Calculated properties

r2SCAN+SOC gives Fe6IrPt [P4/mmm] a spin magnetization of 2.15 T.
EV93 predicts that Fe₆GaGe [#187] (-3% isotropic strain within the (0001) plane) has a net magnetic moment μ of 1.67 Bohr magnetons per atom.